Simulation summary

suredaite (PbS3Sn) by HSE06 + SOC → undoped Seebeck coefficient (a, 900 K) 552 μV/K, undoped Seebeck coefficient (b, 900 K) -199 μV/K, undoped Seebeck coefficient (c, 900 K) -715 μV/K
AlCu2SiZn4 (#187) by HSE06 → density of states within about 0.2 eV of the Fermi level 0.248 states/eV per atom